Simulation summary

| formula | space group | method | total spin moment [μB per formula unit] |
|---|---|---|---|
| MgFe6Ge6 | P6/mmm | PBE | 0.00 |